## tungsten diphosphide (010) (Cmc2_1) grown on holmium arsenide (100) (Fm-3m)
r2SCAN+rVV10 results
work of separation: 0.90 J/m²
shortest distance across: 2.32 Å
contact potential: 0.86 eV

## aluminum arsenide (110) (F-43m) grown on Ga2AsP(100) (P-4m2) [zincblende (110)], coincidence cell 3
r2SCAN+rVV10 results
work of separation: 1.10 J/m²
shortest distance across: 2.35 Å
interface dipole: -0.12 eV

## dimolybdenum nitride (001) (I4_1/amd) grown on scandium oxide (100) (Ia-3)
r2SCAN+rVV10 results
remark: this method failed a lab check: work of separation
work of separation: 1.63 J/m²

## YCu5(10-10) (P6/mmm) grown on titanium dioxide (101) (I4_1/amd)
r2SCAN+rVV10 results
remark: this method failed a lab check: work of separation
work of separation: 1.92 J/m²